Computed values

crystal & space group & functional & result \\
\hline
In-Sc-Zr compound In$_2$Sc$_2$Zr & I4/mmm & TM & unit-cell volume 229.3 Å³; number of formula units Z 2 \\
MoTiSi3C5 & P3m1 & LAK & volume of the conventional unit cell 116.2 Å³; number of formula units Z 1; volume per atom 11.62 Å³ \\
magnesium nickel hydride (MgNi$_4$H$_5$) & I4/m & r2SCAN & volume of the conventional unit cell 135.6 Å³; number of atoms in the cell 20 \\
AlZr$_2$O$_4$(AsO$_4$) & I$\bar{4}$ & r2SCAN & conventional cell volume 248.4 Å³; number of formula units Z 2; volume per atom 10.35 Å³ \\
Ga6P2As3Sb & Cm & PBE & volume of the conventional unit cell 580.2 Å³; number of formula units Z 2 \\
rubidium lithium bromide (RbLiBr$_2$) & Immm & MACE-MPA-0 (machine-learned potential) & unit-cell volume 532.9 Å³; number of formula units Z 4 \\
sodium sulfide (Na$_2$S) & P6$_3$/mmc & PBE & unit cell volume 126.2 Å³; number of formula units Z 2 \\
Ni2Fe & P2/m & EAM (force field) & unit cell volume (6 atoms) 62.70 Å³ \\